Computed values

1. Ag4TiS4 (I-42m): r²SCAN mean electronic permittivity 7.08
2. FeSi-type osmium monosilicide (P2$_1$3): r²SCAN mean electronic permittivity 20.99